| compound | space group | case | functional | remark | result |
|---|---|---|---|---|---|
| P41212 Ti5Si4(001) on P41212 TeO2(101) | - | - | r2SCAN+rVV10 | - | minimum interfacial distance 1.65 Å; interface dipole potential -0.91 eV |
| Hg2K6O | Fm-3m, cubic | - | r2SCAN | - | Hg-5d N(E_F) per eV per Hg atom 0.002; O-2p N(E_F) per eV per O atom 0.18 |
| Ti2Ni2PdPtAl2 | P-4m2 | - | r2SCAN | - | Ti-3d N(E_F) per eV per Ti atom 1.33; Ni-3d N(E_F) per eV per Ni atom 0.94; Pd-4d N(E_F) per eV per Pd atom 0.36; Pt-5d N(E_F) per eV per Pt atom 0.38; Al-3p N(E_F) per eV per Al atom 0.37 |
| GeO4Sr2 | I4/mmm, tetragonal | - | r2SCAN | - | heat capacity per unit mass at constant volume and 298 K 0.453 J/g·K |
| Ag3F6I2Pu | C2/m, monoclinic | - | r2SCAN+U | - | atomic volume 21.9 A^3/atom |
| Au2PuZn | R-3m, rhombohedral | - | r2SCAN | - | atomic volume 20.8 A^3/atom |
| Br6CaCdCs2 | P-3m1, trigonal | - | r2SCAN+rVV10 | - | average Bader volume of Cs 40.3 Å^3; average Bader volume of Ca 13.1 Å^3; average Bader volume of Cd 16.7 Å^3; average Bader volume of Br 39.4 Å^3 |
| InSe | I4/mmm, tetragonal | conduction electrons | r2SCAN + SOC | The undoped crystal's own electrons and holes change the coefficient by 10 μV/K or more up to 10²⁰ per cm³ at 300 K, up to 10²⁰ at 600 K and up to 10²⁰ at 900 K, and the second set's often at heavier doping and lower temperature too. Those values hang on the overlap, and on giving electrons and holes the same relaxation time. r2SCAN can close a real gap. HSE06 gives these bands a gap of 0.13 eV | Seebeck coefficient at 300 K and a carrier concentration of 1e+18 cm⁻³ -12 μV/K; Seebeck coefficient at 300 K and a carrier concentration of 1e+19 cm⁻³ -21 μV/K; Seebeck coefficient at 300 K and a carrier concentration of 1e+20 cm⁻³ -69 μV/K; Seebeck coefficient at 300 K and a carrier concentration of 1e+21 cm⁻³ -21 μV/K |
| Ba2S4Ti | Pnma, orthorhombic | - | r2SCAN+rVV10 | - | G 16.6 GPa; Young's modulus of elasticity 43.6 GPa; transverse contraction ratio 0.31; ρ 3.92 g/cm^3; bulk modulus B 36.8 GPa; Ranganathan–Ostoja-Starzewski anisotropy index 1.3 |
| Cs2LaReN4 | I-4 | - | SevenNet-0+D3(BJ) (machine-learned potential) | - | atomic volume 22.3 A^3/atom |
| CoFeHfTa | F-43m, cubic | - | r2SCAN | - | 3d-projected electron count per Co site in the occupied bands 7.7; Co 3d-band center vs. E_F (occupied states) -2.65 eV |
| Ni9VZn2 | P4/mmm, tetragonal | - | r2SCAN | - | single-crystal elastic constant C11 286 GPa; single-crystal elastic constant C12 168 GPa; single-crystal elastic constant C13 171 GPa; single-crystal elastic constant C33 277 GPa; single-crystal elastic constant C44 139 GPa; single-crystal elastic constant C66 141 GPa |
| BaMgF4 | Cmc21 | Fe on Mg's site | r2SCAN with HSE06 band edges | - | zero-phonon line for hole capture in charge state 0 4.94 eV; lattice relaxation energy for hole capture by the 0 charge state 1.87 eV; ⟨ħω⟩ (h⁺ capture, initial q = 0) 50 meV; HR factor S, lower limit (h⁺ capture, charge state 0) 37.2; luminescence peak if a centre of charge 0 captures a hole radiatively 3.07 eV |
| CaCd2P2 | P-3m1 | - | HSE06 | - | HSE06 hole DOS mass 0.69 mₑ; HSE06 electron DOS mass 0.14 mₑ; p-type Fermi surface complexity factor calculated with the HSE06 hybrid functional 1.3; m_h* in the lightest direction (HSE06) 0.52 mₑ; largest principal hole effective mass (HSE06) 0.60 mₑ; smallest HSE06-calculated vertical energy distance from the hole band to the next band near the VB edge 0.02 eV |
| NbRh2Zr3 | P4/mmm, tetragonal | - | r2SCAN | - | single-crystal elastic constant C11 196 GPa; single-crystal elastic constant C12 182 GPa; single-crystal elastic constant C13 108 GPa; single-crystal elastic constant C33 221 GPa; single-crystal elastic constant C44 48.3 GPa; single-crystal elastic constant C66 53.3 GPa |
| BiScO3 | R3c | - | r2SCAN | - | NLO coefficient d_powder 7.63 pm/V; d_max for E(2ω) ∥ E(ω) 9.26 pm/V; Miller δ 0.088 pm/V |